DFT (r2SCAN) run on SrMgH4 (Cmc21) finished: Mg quadrupolar coupling constant CQ (absolute value) = 4.37 MHz, Mg NQR frequency ν_NQR (highest line) = 1.17 MHz
DFT (r2SCAN) run on rhombohedral Zr2GaAl3 (R-3m) finished: Ga quadrupolar coupling constant CQ (absolute value) = 6.71 MHz, Ga NQR frequency ν_NQR (highest line) = 3.36 MHz, principal component of the electric field gradient at the aluminum site = 1.19 ×10²¹ V/m², EFG asymmetry parameter η at the Al site = 0.38, Al quadrupolar coupling constant CQ (absolute value) = 4.20 MHz, Al NQR frequency ν_NQR (highest line) = 1.23 MHz